r2SCAN+U+rVV10 predicts that KNaCuBr4 (P21/m) has a net moment of 0.00 μB/formula unit. WC gives intermetallic VMn₂Sn (No. 225) (remark: doubtful) a net moment of 0.98 μB/formula unit.